Simulation summary

| Compound | Space group | System | Theory | Remark | Result |
|---|---|---|---|---|---|
| BaSrAgAu | #38 | - | DFT-r2SCAN | - | reflectance (450 nm) 48 %; reflectance (550 nm) 45 %; reflectance (633 nm) 53 %; reflectance (650 nm) 55 % |
| PaPt$_{3}$ | #194 | - | PBEsol + SOC | - | resistivity at 300 K (a) 32 μΩ cm; resistivity at 300 K (c) 39 μΩ cm |
| NbCu$_{2}$ | #191 | external pressure of 12 GPa | PET-OMAD-S (machine-learned potential) | - | lowest optical phonon at the zone centre (negative if imaginary) 100.5 cm⁻¹ |
| SrIrF6 | Fm-3m | - | DFT-r2SCAN | - | formation energy -2.64 eV/atom |
| Fe2TiO4 | P21 | - | r²SCAN+U | - | electron mass (along a) 1.9 m_e |
| Rb$_{3}$AcNp$_{2}$S$_{6}$ | #12 | - | r²SCAN+rVV10 shifted to the HSE06 gap | - | calculated onset above band gap 0.26 eV; onset of direct absorption at 10 per μm 2.40 eV; direct absorption at 589 nm 5.9 per μm; efficiency of an ideal solar cell 0.5 μm thick by direct absorption 19.6 % |
| Ti$_{2}$V$_{2}$C$_{3}$ | #12 | neutral C vacancy, 2a position, fractional coordinates 0, 0, 0, carbon-rich environment | DFT-r2SCAN | - | unrelaxed formation energy 2.33 eV; change of net moment 0.0 μB |
| IrAsSe | #29 | conduction-band electrons | HSE06 + SOC | - | highest power factor over relaxation time (300 K) 5.7 ×10¹⁰ W/(m K² s); highest power factor over relaxation time (600 K) 20 ×10¹⁰ W/(m K² s); highest power factor over relaxation time (900 K) 39 ×10¹⁰ W/(m K² s) |
| BaW$_{2}$TeO$_{9}$ | #4 | conduction-band electrons | r²SCAN + SOC | - | highest power factor over relaxation time (300 K) 14 ×10¹⁰ W/(m K² s); highest power factor over relaxation time (600 K) 18 ×10¹⁰ W/(m K² s); highest power factor over relaxation time (900 K) 16 ×10¹⁰ W/(m K² s) |
| Sc3InB4 | Pmmm | - | DFT-PBEsol | - | formation energy -0.73 eV/atom |
| Na$_{2}$SiO$_{2}$(OH)$_{2}$·4H$_{2}$O | #2 | - | r²SCAN+rVV10 | - | electron mass (at 3° from c) 0.52 m_e; electron mass (across that direction) 0.53 m_e |
| Hf5CoRu4 | P4/mmm | - | DFT-r2SCAN | - | formation energy -0.76 eV/atom |
| CrAlF6 | R-3 | (11-20) surface, 9.9 Å film | DFT-PBEsol | - | surface energy 0.93 J/m2 |
| Heusler InPd2Tm | - | - | HISS | - | density of states within about 0.4 eV of the Fermi level 1.338 states/eV per atom; spin polarisation near the Fermi level -71.19 %; largest spin moment on one atom 1.717 μB |
| Ca$_{3}$ZnCoO$_{6}$ | #15 | neutral Ca vacancy, Wyckoff 4e, x = 0, y = 0.12, z = 0.25, calcium-rich growth conditions | r²SCAN+U | - | change of net moment 1.8 μB |
| LaCr(AsO$_{4}$)$_{2}$ | #164 | - | DFT-HSE06 | - | sizes of the largest moments within atomic spheres (Cr) 2.44 μB |
| BiSeI | P21/m | sheet, 1 layer | HSE06+D3 | - | cleavage energy 0.15 J/m2 |
| Mg$_{5}$MnS$_{6}$ | #12 | - | DFT-HSE06 | - | calculated band gap 3.46 eV |
| Ag$_{2}$SbS$_{3}$ | #44 | - | r²SCAN+rVV10 | - | mean interband ε2 from 800 to 2500 nm 9.9 |
| In0.1875Al0.8125As/Al0.375Ga0.625As on In0.1875Al0.8125As(001) | - | - | HSE06 + SOC | - | electron barrier from the first layer into the second -0.068 eV; hole barrier from the first layer into the second -0.314 eV; calculated first layer's gap 1.969 eV; calculated second layer's gap 1.588 eV |
| Ba$_{2}$Mg$_{12}$Ge$_{7}$ | #147 | - | DFT-r2SCAN | - | energy above hull 15 meV/atom; cohesive energy 2.89 eV/atom; density 3.77 g/cm³ |
| cubic ZrOS | - | - | DFT-r2SCAN | - | rms displacement along one axis at 0 K (Zr) 0.034 Å; rms displacement along one axis at 0 K (O) 0.054 Å; rms displacement along one axis at 0 K (S) 0.047 Å |
| KNa$_{2}$Sb | #225 | ε$_{biax}$ = +1.6% in the (001) plane | DFT-PBEsol | - | density 2.969 g/cm³; mean distance to the nearest neighbour 3.350 Å; shortest distance from Na to its first shell of neighbours 3.350 Å; longest distance from Na to its first shell of neighbours 3.350 Å; strain normal to the (001) plane -1.302 % |
| HfTiO4 | I41/a | O vacancy, in the growth that favours it most | r²SCAN with HSE06 band edges | further charges may be stable | formation energy with Fermi level in mid gap -0.72 eV |